Calculated properties

At the PET-OMAD-S (machine-learned potential) level, Cu2LiSi in Fm-3m, #225 (at 10 gigapascals) shows a lowest ω_opt(Γ) (< 0 if imaginary) of 162.1 cm^-1, a mean coefficient of linear thermal expansion at room temperature of 13.92 ×10⁻⁶ K⁻¹, a Grüneisen parameter at room temperature of 1.932, a constant-pressure heat capacity (Cp) at room temperature of 86.36 J/(mol K) and an entropy at 298.15 K of 97.92 J/(mol K). At the DFT-r2SCAN level, CuIrMnS4 in Imma, #74 shows a ΔE_hull of 0.0 meV per atom, an atomisation energy per atom of 4.38 eV atom⁻¹, a D(EF) of 0.20 per eV per atom, a γ_bare of 3.29 mJ/(mol K²), a volumetric mass density of 6.14 g/cm3 and a formation energy with SOC of -0.659 eV atom⁻¹. At the DFT-r2SCAN level, BCoLaN in P4/nmm, #129 shows a lowest ω_opt(Γ) (< 0 if imaginary) of 112.7 cm^-1, a mean coefficient of linear thermal expansion at room temperature of 7.749 ×10⁻⁶ K⁻¹, a Grüneisen parameter at room temperature of 1.554, a constant-pressure heat capacity (Cp) at room temperature of 80.16 J/(mol K) and an entropy at 298.15 K of 85.48 J/(mol K). According to DFT-r2SCAN, Ga2MnS3Se in P1, #1 has a vibrational entropy at 50 K of 23.8 J/(mol K), a vibrational entropy at 100 K of 70.7 J/(mol K), a vibrational entropy at 200 K of 153.3 J/(mol K), a vibrational entropy at 298 K of 213.5 J/(mol K), a vibrational entropy at 600 K of 329.7 J/(mol K) and a vibrational entropy at 1000 K of 417.2 J/(mol K).